Crystal & Symmetry & Functional & Remark & Result & expt. \\
\hline
Sr$_{2}$NF & #227 & DFT-HSE06 & - & electronic dielectric constant 3.97; real part of the refractive index 1.99; Δn 0.000; below-gap reflectance 0.110; electronic polarizability volume 8.95 Å³ per formula unit & - \\
Li$_{2}$B$_{3}$O$_{4}$F$_{3}$ & #19 & DFT-HSE06 & - & electronic dielectric constant 1.99; real part of the refractive index 1.41; Δn 0.077; below-gap reflectance 0.029; electronic polarizability volume 7.70 Å³ per formula unit & - \\
La$_{2}$HfN$_{2}$Se$_{2}$ & #139 & DFT-r2SCAN & - & electronic dielectric constant 8.64; real part of the refractive index 2.94; Δn 0.047; below-gap reflectance 0.242; electronic polarizability volume 24.2 Å³ per formula unit; ω$_{LO}$,max 625 cm⁻¹ & - \\
Ba$_{4}$Ga$_{6}$O$_{12}$S & #217 & DFT-r2SCAN & - & electronic dielectric constant 3.03; lattice contribution to the static dielectric constant 7.68; real part of the refractive index 1.74; Δn 0.000; below-gap reflectance 0.073; electronic polarizability volume 44.3 Å³ per formula unit & - \\
Al$_{4}$SiO$_{8}$ & #12 & DFT-r2SCAN & - & electronic dielectric constant 2.91; lattice contribution to the static dielectric constant 5.50; real part of the refractive index 1.70; Δn 0.046; below-gap reflectance 0.068; electronic polarizability volume 11.5 Å³ per formula unit & Al4SiO8 (2:1 mullite, Pbam): refractive index 1.66 (approximate average index) \\
BaSi2O5 & Pnma & DFT-r2SCAN & - & electronic dielectric constant 2.56; lattice contribution to the static dielectric constant 4.96; real part of the refractive index 1.60; Δn 0.028; below-gap reflectance 0.053; electronic polarizability volume 10.3 Å³ per formula unit & refractive index 1.617 (sanbornite (β, orthorhombic), at 589 nm, single value for biaxial crystal) \\
Ba4OSe3 & Pmm2 & DFT-HSE06 & - & electronic dielectric constant 4.46; real part of the refractive index 2.11; Δn 0.004; below-gap reflectance 0.128; electronic polarizability volume 33.7 Å³ per formula unit & - \\
Rb3MnF7 & P4/mbm & DFT-HSE06 & - & electronic dielectric constant 2.21; real part of the refractive index 1.49; Δn 0.014; below-gap reflectance 0.038; electronic polarizability volume 12.8 Å³ per formula unit & - \\
YO(NO$_{3}$) & #54 & r2SCAN and r2SCAN+rVV10 & - & electronic dielectric constant 3.32; lattice contribution to the static dielectric constant 5.90; real part of the refractive index 1.82; Δn 0.050; below-gap reflectance 0.085; electronic polarizability volume 7.10 Å³ per formula unit & - \\
AgZrGe$_{2}$O$_{7}$ & #5 & r2SCAN and HSE06 & has imaginary modes & electronic dielectric constant 4.30; real part of the refractive index 2.07; Δn 0.273; below-gap reflectance 0.122; electronic polarizability volume 18.3 Å³ per formula unit; ω$_{LO}$,max 941 cm⁻¹ & - \\
InS & #166 & r2SCAN and r2SCAN+rVV10 & - & electronic dielectric constant 6.17; lattice contribution to the static dielectric constant 2.56; real part of the refractive index 2.48; Δn 0.104; below-gap reflectance 0.181; electronic polarizability volume 7.99 Å³ per formula unit & - \\
CaSm$_{2}$Se$_{4}$ & #122 & HSEsol & - & electronic dielectric constant 8.01; lowest zone-center optical phonon frequency 71 cm⁻¹; maximum zone-center phonon frequency with LO-TO splitting 236 cm⁻¹ & - \\
NaNd2RuO6 & P21/c & r2SCAN and HSE06 & - & electronic dielectric constant 4.69; lattice contribution to the static dielectric constant 12.7; real part of the refractive index 2.17; Δn 0.067; below-gap reflectance 0.136; electronic polarizability volume 17.0 Å³ per formula unit & - \\
MnPtS$_{4}$ & #12 & DFT-HSE06 & - & electronic dielectric constant 13.3; real part of the refractive index 3.65; Δn 1.431; below-gap reflectance 0.325; electronic polarizability volume 21.7 Å³ per formula unit & - \\
Y$_{2}$GeO$_{4}$(CO$_{3}$) & #2 & DFT-HSE06 & - & electronic dielectric constant 3.28; real part of the refractive index 1.81; Δn 0.078; below-gap reflectance 0.083; electronic polarizability volume 13.5 Å³ per formula unit & - \\
BaTiO$_{3}$ & #11 & DFT-r2SCAN & - & electronic dielectric constant 3.22; lattice contribution to the static dielectric constant 10.1; real part of the refractive index 1.80; Δn 0.156; below-gap reflectance 0.081; electronic polarizability volume 9.77 Å³ per formula unit & BaTiO3 (P4mm): electronic permittivity 5.76 (square of refractive index), refractive index 2.365 (at 546 nm), size of the birefringence 0.097 (single crystal, at 450 nm) \\